* PbFCl-type gadolinium oxychloride: r²SCAN conventional cell volume 104.7 Å³, number of formula units Z 2
* In5PSb4 in R3m: r2SCAN+SOC cell volume V (hexagonal axes, 30 atoms) 997.0 Å³, volume per atom 33.23 Å³
* cubic cesium lead chloride in No. 221: BEEF-vdW volume of the conventional unit cell 193.4 Å³, number of formula units Z 1
* AlMgZnSbO6 in No. 146: SevenNet-l3i5+D3(BJ) (machine-learned potential) unit cell volume (hexagonal axes) 305.1 Å³, number of atoms in the cell 30
* Ca5Pd6Ge6 in Im-3m: r²SCAN unit-cell volume 675.9 Å³, number of atoms in the cell 34, volume per atom 19.88 Å³
* SnSi2 in No. 139: GFN1-xTB (tight binding) volume of the unit cell 100.4 Å³, number of formula units Z 2
* CsVS2 in No. 15: PBEsol cell volume 461.8 Å³, number of atoms in the cell 16
* PtCo4Ni3 in No. 156: PBEsol unit cell volume (Z = 1) 89.71 Å³, volume per atom 11.21 Å³
* MgIrO4 in No. 14: r²SCAN unit cell volume (Z = 2) 129.8 Å³
* CaBrCl (calcium bromide chloride) in No. 31: r²SCAN conventional cell volume 182.2 Å³, number of formula units Z 2
* Ba3AlN3 in No. 14: r2SCAN+rVV10 unit cell volume (28 atoms) 541.5 Å³
* PbSiC2 in P3m1: PBE volume of the unit cell (Z = 2) 115.1 Å³
* double perovskite MgPb2TeO6 in No. 225: CHGNet 0.3.0 (machine-learned potential) cell volume 526.4 Å³, number of formula units Z 4
* RbMg4SbBi2 in No. 123: PBEsol unit cell volume (Z = 1) 250.6 Å³
* Rb4NpPu3O12 in Immm: r²SCAN unit cell volume (40 atoms) 648.0 Å³
* MgCd3HgSeTe4 in P1: PET-OMat-S+D3(BJ) (machine-learned potential) unit-cell volume (10 atoms) 330.3 Å³
* La3ZnAl3 in C2/m: r²SCAN unit cell volume 748.7 Å³, number of formula units Z 4
* C23H25NO4 in No. 2: PET-MAD-S 1.6+D3(BJ) (machine-learned potential) volume of the conventional unit cell (Z = 2) 987.7 Å³
* RuCoNiCu2Al5 in No. 38: HSE12s unit cell volume 254.8 Å³, number of formula units Z 2
* Sc2PdSn in Fm-3m: PBEsol unit cell volume 314.2 Å³, number of formula units Z 4
* Ga3P2N in No. 36: PBEsol unit cell volume (Z = 4) 399.8 Å³
* ordered In0.25Ga0.25Al0.5N in No. 99: SevenNet-l3i5 (machine-learned potential) cell volume (8 atoms) 85.95 Å³
* Na2TlBiI6 in No. 146: PBEsol cell volume V (hexagonal axes, Z = 3) 1222 Å³, volume per atom 40.73 Å³
* MnWB4 in No. 71: MACE-MPA-0 (machine-learned potential) unit-cell volume 97.62 Å³, number of formula units Z 2